Computed values

At the HSE level, Cu2TaS4 (P-42m) shows a calculated gap of one spin of 2.95 eV. According to HSE, Ba2PtCmO6 (Fm-3m) has a calculated gap of one spin of 4.15 eV. At the HSE level, KBa2Os3O12 (R-3m) shows a calculated gap of one spin of 1.63 eV. According to HSE, NiMnSbO6 (P-31c) has a calculated gap of one spin of 4.19 eV. At the HSE level, SrIn(BO3)2 (R-3) shows a calculated gap of one spin of 6.26 eV. According to HSE, YP2O7 (Pa-3) has a calculated gap of one spin of 7.93 eV. At the HSE level, RaCrN3 (P21/m) shows a calculated gap of one spin of 1.92 eV. At the HSE level, Ag7PbF12 (Cm) shows a calculated gap of one spin of 3.73 eV.